Computed values

formula, symmetry, method, remark, magnetic moment [μB/formula unit]
MnCo₃Fe₆Ni₆, I4mm, DFT-PBEsol, another spin order may be lower, 23.50